{"compound": "LiAc2SbO6", "space_group": "C2/m", "method": "r²SCAN shifted to the HSE06 gap", "direct absorption edge (α = 1 μm⁻¹) [eV]": 6.01, "calculated E_onset − Eg [eV]": 0.36, "direct absorption edge (α = 10 μm⁻¹) [eV]": 6.40, "α_direct at λ = 589 nm [per μm]": 0.00, "ideal PCE at 0.5 μm absorber thickness (direct transitions only) [%]": 0.0}